Computed values

HSE06 gives W₂FeLiO₈ (space group C2/c, no. 15) a calculated least direct gap of 3.73 eV and a calculated band gap with spin-orbit coupling of 3.71 eV.

r²SCANh predicts that Al₁₂Ba₈LiAsO₂₄ (space group P4̄3m, no. 215) has a calculated least direct gap of 1.58 eV, a density of 3.52 g/cm³ and an energy above competing phases of 17 meV/atom.

HSE06 predicts that CdTbCsTe₃ (space group Cmcm, no. 63) (remark: 4f levels left out) has a calculated least direct gap of 2.25 eV, a calculated band gap with spin-orbit coupling of 1.93 eV and a calculated least direct gap with spin-orbit coupling of 2.00 eV.

As measured, ZnGeP2 (I-42d) has a smallest direct gap of 2.34 eV (chalcopyrite, 298 K, at Gamma) and a band gap of 2.2 eV (chalcopyrite, 0 K, direct). GW (G0W0 from r²SCAN) gives chalcopyrite-type ZnGeP₂ a calculated least direct gap of 2.10 eV, a quasiparticle weight at valence top of 0.77, a quasiparticle weight at conduction bottom of 0.79, a calculated band gap with spin-orbit coupling of 1.98 eV and a calculated least direct gap with spin-orbit coupling of 2.09 eV.

HSE06 gives HfSr₂Te₄ (space group Pbam, no. 55) a calculated least direct gap of 1.01 eV, a calculated band gap with spin-orbit coupling of 0.80 eV and a calculated least direct gap with spin-orbit coupling of 0.80 eV.

HSE06 gives SrSeO4 (space group I41/a) a calculated least direct gap of 5.95 eV.

r2SCAN gives ZnTiAs2O6 (space group Cm) a calculated least direct gap of 3.18 eV.

Experiment gives WPbO4 (scheelite, I41/a) a band gap of 3.9 eV. HSE06 predicts that WPbO₄-III has a calculated least direct gap of 4.29 eV.

HSE06 predicts that LaInWO6 (space group P-31c) has a calculated least direct gap of 4.22 eV, a calculated band gap with spin-orbit coupling of 4.11 eV and a calculated least direct gap with spin-orbit coupling of 4.16 eV.

r2SCAN predicts that In3Ti2S8 (space group Imm2) has a calculated least direct gap of 0.84 eV and a calculated band gap with spin-orbit coupling of 0.65 eV.

HSE06 predicts that CrBa₃N₄ (space group Pnma, no. 62) has a calculated least direct gap of 2.65 eV and a calculated band gap with spin-orbit coupling of 2.65 eV.

HSE06 predicts that BiAgFr₂Cl₆ (space group Fm3̄m, no. 225) has a calculated least direct gap of 3.84 eV, a calculated band gap with spin-orbit coupling of 2.30 eV and a calculated least direct gap with spin-orbit coupling of 2.78 eV.

r2SCAN predicts that Er₂Si₄CN₆ (space group P2₁/c, no. 14) (remark: 4f levels left out) has a calculated least direct gap of 3.77 eV.

HSE06 gives Mo₂Ba₄Na₂O₁₁ (space group Amm2, no. 38) a calculated least direct gap of 4.10 eV and a calculated band gap with spin-orbit coupling of 4.00 eV.

HSE06 gives HgCa₂NaF₈ (space group Pmmm, no. 47) a calculated least direct gap of 1.27 eV and a calculated band gap with spin-orbit coupling of 1.29 eV.

HSE06 gives Sr4HfP4 (space group P-43n) a calculated least direct gap of 2.25 eV, a calculated band gap with spin-orbit coupling of 2.23 eV and a calculated least direct gap with spin-orbit coupling of 2.23 eV.